{"formula": "UFe2Ni", "sg": "P4/mmm", "xc": "r²SCAN", "DOS(E_F) (with SOC) [per eV per atom]": 0.82}
{"formula": "SrAu3Zn", "sg": "I4mm", "xc": "r²SCAN", "DOS(E_F) (with SOC) [per eV per atom]": 0.40}
{"formula": "La₂InBi", "sg": "Cmcm", "xc": "r²SCAN+rVV10", "DOS(E_F) (with SOC) [per eV per atom]": 0.43}
{"formula": "Pd₂Te₃", "sg": "R-3m", "xc": "r²SCAN+rVV10", "DOS(E_F) (with SOC) [per eV per atom]": 0.36}